Within r2SCAN meta-GGA, Ge5SeS4 (C2/m) is found to have an atomic volume of 20.2 A^3/atom.

Within r2SCAN meta-GGA, wurtsalt ZnZrN<sub>2</sub> (P3m1) is found to have a 1D u<sub>rms</sub>(Zn) at 0 K of 0.044 Å, a 1D u<sub>rms</sub>(Zr) at 0 K of 0.034 Å and a 1D u<sub>rms</sub>(N) at 0 K of 0.052 Å.

CdSnSb2 (I-42d) was studied in r²SCAN+rVV10, where its Bader volume averaged over Cd sites equals 26.6 Å3, its Bader volume averaged over Sn sites equals 30.8 Å3 and its Bader volume averaged over Sb sites equals 40.1 Å3.

The (111) surface of Mg2TaN3 (C2/m) (ending in MgTaN2 over N) was studied in r2SCAN meta-GGA, where its mean tensile surface stress (τ<sub>11</sub> + τ<sub>22</sub>)/2 equals 1.0 N/m.

Within DFT (PBEsol), Ta<sub>8</sub>Si<sub>3</sub>Ge (P422) is found to have a min. optical phonon freq. at Γ (imag. as negative) of 102.2 cm^-1.

Within r2SCAN meta-GGA, CaGeSiO<sub>5</sub> (C2/c) (300 K) is found to have a cutoff frequency for 50% of the phonon heat transport in 100 nm grains of 109 cm^-1 and a cutoff frequency for 90% of the phonon heat transport in 100 nm grains of 320 cm^-1.

CaLa<sub>2</sub>As<sub>2</sub>Te (P3m1) was studied in r²SCAN+rVV10 (remark: the crystal is unstable), where its energy required to release solid arsenic equals 2.44 eV per As atom.

Ca<sub>4</sub>SrO<sub>5</sub> (I4/m) was studied in DFT (PBEsol), where its elastic modulus C<sub>33</sub> equals 215.0 GPa, its elastic modulus C<sub>44</sub> equals 70.35 GPa, its Voigt-Reuss-Hill Poisson ratio ν<sub>VRH</sub> equals 0.225, its polycrystalline P-wave velocity equals 7.385 km/s, its polycrystalline transverse sound velocity equals 4.399 km/s and its Debye temperature (elastic) equals 598.7 K.

Ti<sub>2</sub>TaSn (Fm-3m) was studied in rVV10, where its density of states within about 0.2 eV of the Fermi energy equals 0.849 states/eV per atom and its Fermi velocity averaged over the Fermi surface equals 2.973 10⁵ m/s.

Within r2SCAN meta-GGA, Li<sub>2</sub>La<sub>2</sub>Ti<sub>3</sub>O<sub>10</sub> (I4/mmm) (remark: without LO-TO splitting) is found to have an ω<sub>max</sub>(Γ) of 854 cm^-1.

Within HSE06 hybrid DFT, Tl<sub>2</sub>PdF<sub>4</sub> (C2/m) is found to have a theoretical minimum direct energy gap of 3.63 eV, a bandgap calculated with spin–orbit coupling (SOC) of 3.32 eV and a theoretical smallest same-k valence-to-conduction gap with SOC of 3.59 eV.

TaNb<sub>3</sub>Se<sub>2</sub> (P4mm) ((001)-plane biaxial strain: -3%) was studied in rVV10 (remark: without LO-TO splitting), where its ω<sub>max</sub>(Γ) equals 242 cm^-1.

Within r²SCAN+rVV10, InAlSb<sub>2</sub> (R3m) (temperature: 300) is found to have a lattice thermal conductivity along the most conductive direction at room temperature (BTE, r2SCAN) of 18.05 W/m·K, a direction-averaged phonon thermal conductivity of the isotopically pure crystal at room temperature from the Boltzmann transport equation with r2SCAN of 16.59 W/m·K, a relative weight of four-phonon processes in the scattering of heat-conducting phonons at room temperature from r2SCAN with van der Waals interactions of 19 %, a mean free path above which phonons carry half of the heat at room temperature (Boltzmann transport, r²SCAN) of 128.5 nm, an aa component of the lattice thermal conductivity tensor at room temperature (BTE with r2SCAN force constants) of 18.05 W/m·K and a BTE-calculated b-direction phonon thermal conductivity κ<sub>ph</sub> at room temperature in r2SCAN of 18.05 W/m·K.

Within r²SCAN+rVV10, K<sub>6</sub>MoBr<sub>12</sub> (R-3) is found to have an atomic volume of 41.6 A^3/atom.

PrCuO<sub>2</sub> (R-3m) was studied in r2SCAN meta-GGA, where its average LO phonon energy equals 46 meV.

Within r²SCAN shifted to the HSE06 gap, BaAl<sub>2</sub>Ge<sub>2</sub>O<sub>8</sub> (P2<sub>1</sub>/c) is found to have a direct optical absorption onset E<sub>onset</sub> at 1 μm⁻¹ of 6.52 eV, a theoretical onset energy in excess of the band gap E<sub>g</sub> of 0.58 eV, a direct optical absorption onset E<sub>onset</sub> at 10 μm⁻¹ of 7.08 eV, an α at 589 nm (direct transitions only) of 0.00 per μm and a limiting efficiency of a 0.5-micrometre-thick solar cell based on the direct absorption spectrum of 0.0 %.

Pm-3m YbIn(100) on I41/a SrWO4(001) was studied in r²SCAN+rVV10 (remark: this method failed a lab check: work of separation), where its work of separation equals 2.04 J m⁻².

Within r²SCAN+rVV10, BaPdSnSb (Cmcm) is found to have a K<sub>0</sub> of 61 GPa.

Within r2SCAN meta-GGA, LiAgTiF<sub>6</sub> (P-31c) is found to have a Bader volume averaged over Li sites of 2.9 Å3, a Bader volume averaged over Ag sites of 19.9 Å3, a Bader volume averaged over Ti sites of 6.5 Å3 and a Bader volume averaged over F sites of 14.8 Å3.

A (100) slab of Na<sub>5</sub>WO<sub>4</sub>N (Cmc2<sub>1</sub>) (top layer 2 Na, then 2 O) was studied in r2SCAN meta-GGA, where its surface energy γ equals 0.75 J m⁻².

Within r²SCAN+rVV10 with HSE06 band edges, S vacancy in SrLaAuSe2S (Cmcm) (in the growth that favours it most) (remark: further charges may be stable) is found to have a formation energy for E<sub>F</sub> in the middle of the band gap of 1.97 eV.

A (110) slab of ZrAu<sub>2</sub> (I4/mmm) was studied in r2SCAN meta-GGA, where its WF equals 4.39 eV.

A Mg-on-Hf substitution next to a Si-on-Hf substitution in monoclinic HfO<sub>2</sub> was studied in r2SCAN meta-GGA (remark: the host may rearrange around Mg_Hf–Si_Hf(+1); a lower state of Mg_Hf–Si_Hf(+1) may be missing; the host may rearrange around Mg_Hf–Si_Hf(0)), where its transition level ε(+/0) measured from the VBM equals 0.08 eV.

Within MACE-MPA-0 (machine-learned potential), Ag2InAlO2Se2 (P1) is found to have a min. optical phonon freq. at Γ (imag. as negative) of 26.83 cm^-1.